First-principles data

When SrCaY₂Au₄Zn₄ (No. 12) (+2.4% biaxial strain in the (001) plane, other dimensions held) is calculated with HSE06 hybrid DFT (remark: doubtful: the average over energy may be far from the value at the Fermi level itself, and can even change the other way), the density of electronic states g(E) within roughly 0.4 eV on either side of the Fermi level is 0.535 states/eV per atom.
When La3ZnAl3Ge2 (P-62m) is calculated with r2SCAN meta-GGA, the La 5d projected DOS at the Fermi level (states/eV per La atom) is 0.48, the La 4f projected DOS at the Fermi level (states/eV per La atom) is 0.050, the Zn 3d projected DOS at the Fermi level (states/eV per Zn atom) is 0.019, the Al 3p projected DOS at the Fermi level (states/eV per Al atom) is 0.18, the Ge 4s projected DOS at the Fermi level (states/eV per Ge atom) is 0.005 and the Ge 4p projected DOS at the Fermi level (states/eV per Ge atom) is 0.22.